Simulation summary

With MS0, we obtain for Pd3Pt (space group No. 139) a calculated band gap of 0.00 eV. With r²SCAN, we obtain for Cu2Pt3Fe (space group No. 65) (remark: metallic, and in good metals electrons carry most of the heat) a bulk over shear modulus of 2.78, a longitudinal sound speed of 4.52 km/s, a transverse sound speed of 2.23 km/s, a mean sound speed of 2.50 km/s, a Debye temperature of 312 K and a minimum lattice thermal conductivity of 0.87 W/(m K).